Calculated properties

Ti3Ir3Ge2Si (P-62m); r2SCAN-L (remark: doubtful: the average over energy may be far from the value at the Fermi level itself, and can even change the other way); N(E) within ~0.2 eV of EF: 0.727 states/eV per atom